- BaSbO(BO3) (space group Pnma, orthorhombic), Si_B defect: r²SCAN with HSE06 band edges N_unpaired (q = +1) 0.00, N_unpaired (q = 0) 1, N_unpaired (q = -1) 0.00
- Ca3Al3NbSi2O14 (space group P321), B on Si's site: r²SCAN with HSE06 band edges N_unpaired (q = +2) 1, N_unpaired (q = +1) 0.00, N_unpaired (q = 0) 1, N_unpaired (q = -1) 0.00
- cubic zinc peroxide, H_i defect: r²SCAN with HSE06 band edges N_unpaired (q = +1) 0.00, N_unpaired (q = 0) 1, N_unpaired (q = -1) 0.00
- Ba5Si2N6 (space group P2_12_12_1, orthorhombic), v_Ba defect, Wyckoff position 4a (0.17, 0.74, 0.23): r²SCAN with HSE06 band edges N_unpaired (q = -1) 1, N_unpaired (q = -2) 0.00